DFT results

1. Pb2YNbO6 (space group C2/m, no. 12): LDA calculated direct band gap 2.023 eV
2. ZrV2C2 (space group R-3m, no. 166): r²SCAN-L volume per atom 11.9 Å³/atom